junction between InGaN (6.25% In) and InAlN (31.25% In) grown on ZnO(10−10) | HSE06 with spin–orbit coupling | computed first layer's gap: 2.889 eV | computed second layer's gap: 2.990 eV
Hg0.125Zn0.875S0.5Te0.5/ZnS0.6875Te0.3125 on ZnSe(001) | HSE06 with spin–orbit coupling | computed first layer's gap: 1.703 eV